Simulation summary

| Formula | Space group | Functional | Remark | Result |
|---|---|---|---|---|
| AgCu₂I₃ | I4̄m2, tetragonal | DFT-PBEsol | - | volume of the unit cell (Z = 2) 339.9 Å³ |
| Hg3S2Se | Cm | DFT-r2SCAN | - | volume of the unit cell 655.8 Å³; number of formula units Z 4 |
| Al₃BN₄ | Pmn2₁, orthorhombic | DFT-r2SCAN | - | volume of the unit cell (16 atoms) 146.7 Å³ |
| ReRh | P6̄m2, hexagonal | DFT-r2SCAN | - | volume of the unit cell (2 atoms) 28.18 Å³ |
| TiNiSi2 | P4/mmm | PET-OMat-S (machine-learned potential) | - | volume of the unit cell 51.28 Å³; number of atoms in the cell 4 |
| Cd₂CoMgO₄ | R3m, rhombohedral | DFT-PBEsol | not the ground state | volume of the unit cell (hexagonal axes) 329.7 Å³; number of formula units Z 3; volume per atom 13.74 Å³ |
| CdO₂Sn | I4mm, tetragonal | PBE+D3(BJ) | - | volume of the unit cell 147.0 Å³; number of atoms in the cell 8 |
| SnZnTe2 | P3m1 | r2SCAN+rVV10 | - | volume of the unit cell (8 atoms) 265.8 Å³ |